DFT results

- F6LiRb4 [Cc]: r2SCAN formation energy -2.6 eV per atom
- glassy Te-Si (39 at.% Si, balance Te): r2SCAN+rVV10 (remark: a learned potential made the glass; its conductivities tend to be high) Cahill-Pohl minimum thermal conductivity at 300 K 0.28 W/(m K), Cahill-Pohl minimum thermal conductivity at high temperature 0.28 W/(m K), longitudinal speed of sound 2.51 km/s, transverse speed of sound 1.41 km/s